Calculated properties

r2SCAN run on Pt7SrBa2B2 (R-3m) finished: g(EF) = 0.18 per eV per atom
r2SCAN+rVV10 run on a-Si0.68Al0.32O1.84 (remark: a learned potential made the glass) finished: harmonic specific heat at 500 K = 0.983 kJ/(kg K), harmonic specific heat at 600 K = 1.05 kJ/(kg K)
r2SCAN run on silicon (P21/m), (010) surface plane, 11.5-Å-thick slab passivated with hydrogen finished: γ (relative to bulk and molecular H2) = 0.098 J m-2
r2SCAN run on rock-salt HfN (Fm-3m), dilute Se solute (remark: it replaces N; with a chemical potential of -3.23 eV for the replaced atom) finished: solution energy relative to the elemental solute = 1.96 eV
r2SCAN+rVV10 run on AgTe2Se (I4mm) finished: D(EF) with spin-orbit interaction = 0.28 per eV per atom
r2SCAN+U run on NbTi2MnO8 (Cmmm) finished: magnitude of e²qQ/h at the Ti site = 20.5 MHz, highest ν_NQR(Ti) = 4.04 MHz, electric field gradient Vzz at Nb = -8.00 ×10²¹ V/m², EFG asymmetry parameter η at the Nb site = 0.03, magnitude of e²qQ/h at the Nb site = 61.9 MHz, highest ν_NQR(Nb) = 10.3 MHz
HSE06 + SOC run on CdAg2GeTe3Se (Cm), negative charge carriers (e⁻) finished: peak relaxation-time-normalized power factor at 300 K = 3.2 ×10¹⁰ W/(m K² s), peak relaxation-time-normalized power factor at 600 K = 11 ×10¹⁰ W/(m K² s), peak relaxation-time-normalized power factor at 900 K = 21 ×10¹⁰ W/(m K² s)
r2SCAN run on Ti6CuP2 (P-62m) finished: V/N = 14.9 Å3/atom
r2SCAN+rVV10 run on Cd2YbSb2 (P-3m1) finished: B/G = 2.34, vl = 3.18 km/s, sound velocity vT (shear mode) = 1.66 km/s, average acoustic velocity = 1.85 km/s, Debye temperature = 182 K, κ_min = 0.39 W/(m K)
r2SCAN+rVV10 run on VMoTe4 (Cm) finished: V 3d electron count per atom (filled states) = 4.0, barycentre of the filled part of the V 3d band referenced to the Fermi energy = -1.66 eV, Mo 4d electron count per atom (filled states) = 5.5, barycentre of the filled part of the Mo 4d band referenced to the Fermi energy = -2.41 eV, Te 5s electron count per atom (filled states) = 1.8, barycentre of the filled part of the Te 5s band referenced to the Fermi energy = -11.39 eV
r2SCAN run on zinc orthostannate (Cmmm), self-trapped hole polaron finished: E_trap = 0.55 eV, height of the level above the top of the valence band = 1.39 eV, energy cost of the lattice distortion = 0.84 eV
PBEsol+DMFT at 600 K with a fixed double counting, paramagnetic run on Magnéli phase tetravanadium heptoxide, double counting: fixed, bands: pbesol, kelvin: 600 finished: charge gap of the paramagnetic DMFT solution = 0.0 eV, maximum persistent local magnetic moment along one axis in the paramagnetic state (DMFT) = 1.69 μB, largest equal-time local moment along one axis in DMFT = 2.06 μB [expt.: V4O7 (P-1): band gap = 0.15 eV]
r2SCAN run on K4Cu3(HAsO4)2(AsO4)2 (P21/c) finished: magnetization M = 0.00 μ_B/atom
r2SCAN run on Sn2Co2ZrLa (P-3m1), in the unit cell of LaZrCo2Ge2 (remark: without LO-TO splitting) finished: ω_max(Γ) = 258 1/cm
PET-MAD-S 1.6 (machine-learned potential) run on Zr2ZnAl3 (R-3m) finished: ΔHf = -0.59 eV per atom
r2SCAN+rVV10 run on InBiS2 (R3m) (remark: without LO-TO splitting) finished: ω_max(Γ) = 243 1/cm
r2SCAN run on Au3Ca (P63/mmc) finished: free-carrier plasma energy without interband screening = 6.04 eV, lowest principal unscreened plasma frequency = 5.98 eV, LSPR quality factor −ε′/ε″ (λ = 633 nm) = 1.4, solar absorptance at zero transmittance = 26 %, luminous transmittance T_lum for a 10 nm thin film = 43 %, bandwidth of hyperbolic dispersion = 0.00 eV
r2SCAN+U and HSE06 run on V3WP6O24 (P1) finished: largest longitudinal piezoelectric stress constant = 0.45 C/m2, longitudinal d_max = 3.6 pC/N, largest shear piezoelectric strain coefficient = 7.3 pC/N, absolute value of the hydrostatic piezoelectric modulus dh = 3.5 pC/N, maximum longitudinal piezoelectric voltage coefficient = 27.2 mV m/N, maximum thickness-mode electromechanical coupling coefficient k_t² = 1.1 %
r2SCAN+rVV10 run on SmLa2Na3S6 (C2/m) finished: V/N = 24.5 Å3/atom
r2SCAN run on Mg5TiPt6 (Immm) finished: σ_abs/V for a small spherical nanoparticle in water at λ = 400–700 nm = 16 μm²/μm³, σ_abs/V for a small spherical nanoparticle in water at λ = 700–1350 nm = 3.9 μm²/μm³
r2SCAN run on Al3Ga4InBa2 (P-4m2) finished: Ba 5p electron count per atom (filled states) = 5.9, barycentre of the filled part of the Ba 5p band referenced to the Fermi energy = -13.75 eV, In 5s electron count per atom (filled states) = 1.1, barycentre of the filled part of the In 5s band referenced to the Fermi energy = -5.96 eV, In 5p electron count per atom (filled states) = 2.1, barycentre of the filled part of the In 5p band referenced to the Fermi energy = -3.59 eV
HSE06+D3 run on GaInS2 (Cm), isolated sheet, layer count 2 finished: energy of cleavage = 0.27 J m-2
rVV10 run on C8H7ClO2Ru (P-1), +1% biaxial strain in the (001) plane (remark: doubtful: the cell isn't fully relaxed) finished: effective mass of electrons = 2.94 m0
PBEsol run on BaSr2S3 (Immm) finished: V/N = 29.8 Å3/atom
r2SCAN+rVV10 run on AuSe3 (Pnma) finished: interband contribution to ε2 at 3 eV = 8.6, interband contribution to ε2 at 5 eV = 7.6
r2SCAN+U shifted to the HSE06 gap run on NaUO3 (R3c) finished: long-wavelength refractive index = 2.00, optical dielectric constant = 4.00, n(589 nm) = 2.05, optical birefringence (λ → ∞) = 0.006, birefringence (λ = 589 nm) = 0.007, Abbe's number = 29
PBEsol run on Pt5Cu (I4/mmm) finished: V/N = 14.5 Å3/atom
r2SCAN run on Co2VMg (P4/mmm) finished: mean imaginary part of the interband dielectric function from 800 to 2500 nm = 25
r2SCAN run on wurtzite cadmium selenide (P63mc), +0.75% strain applied along the [11-20] axis finished: lowest optical phonon frequency at Γ (imaginary shown as negative) = 33.96 1/cm
r2SCAN with hybrid band edges run on GaN–amorphous Hf0.9Er0.1O1.95 interface (remark: a learned potential made the glass; 4f levels left out) finished: band offset VBM(GaN) − VBM(Hf0.9Er0.1O1.95) = 1.105 eV
r2SCAN run on Ga3InBa2 (Cm) finished: Fermi-level DOS projected onto Ba 5d orbitals (per eV per Ba atom) = 0.13, Fermi-level DOS projected onto In 5s orbitals (per eV per In atom) = 0.023, Fermi-level DOS projected onto In 5p orbitals (per eV per In atom) = 0.12, Fermi-level DOS projected onto Ga 4s orbitals (per eV per Ga atom) = 0.033, Fermi-level DOS projected onto Ga 4p orbitals (per eV per Ga atom) = 0.12
r2SCAN run on amorphous Al45Si44Sc11 oxynitride with 30% N (remark: a learned potential made the glass) finished: energy of formation = -2.471 eV per atom